{"formula": "AlSrH5", "sg": "Pbcm", "xc": "r2SCAN", "root-mean-square displacement of Sr along one axis at 0 K [Å]": 0.046, "root-mean-square displacement of Al along one axis at 0 K [Å]": 0.054, "root-mean-square displacement of H along one axis at 0 K [Å]": 0.142}
{"formula": "CeLaK2O4", "sg": "P2/m", "xc": "HSE06", "calculated energy gap [eV]": 2.79}
{"formula": "Fe2Cs3S4", "sg": "Pnma", "xc": "r2SCAN+rVV10", "constant-volume specific heat (Cv, 298 K) [J g⁻¹ K⁻¹]": 0.329}
{"formula": "(10-10) Cd6SSe5 surface", "sg": "P31m", "case": "film 19.2 angstroms in thickness", "xc": "r2SCAN", "surface EA [eV]": 4.49}
{"formula": "B2 BaSe", "xc": "r2SCAN+rVV10", "B0 [GPa]": 45, "lab value": "BaSe (Fm-3m): bulk modulus = 43 GPa (high-pressure x-ray diffraction)"}
{"formula": "LaBr2F", "sg": "R3m", "xc": "r2SCAN + SOC", "spin-orbit split-off energy [eV]": 0.55, "hole-band spin splitting [meV]": 0.00, "energy separation of the spin-split conduction bands [meV]": 92}
{"formula": "Li3BO3", "sg": "P21/c", "xc": "r2SCAN+rVV10", "G-modulus [GPa]": 46, "elastic modulus (E) [GPa]": 116}
{"formula": "MnKRbO4", "sg": "Pnma", "xc": "r2SCAN+U", "saturation magnetization [T]": 0.097}
{"formula": "ZnV2O6(001) (C2/m)/Ca3AsN(100) (Pnma) stack", "xc": "r2SCAN+rVV10", "work of separation per unit area [J m⁻²]": 1.30, "shortest interatomic distance across the interface [Å]": 2.27}
{"formula": "InRbI4O12", "sg": "C2", "xc": "r2SCAN", "conduction-band effective mass [m0]": 1.63}
{"formula": "FeSbO4", "sg": "I41md", "case": "+1.2% biaxial strain in the (001) plane", "xc": "HSE03", "calculated smallest direct gap [eV]": 2.770}
{"formula": "MgNa2O2", "sg": "P2_1/c", "xc": "HSE06", "calculated min. direct gap [eV]": 3.91, "calculated electronic band gap Eg with SOC included [eV]": 3.91}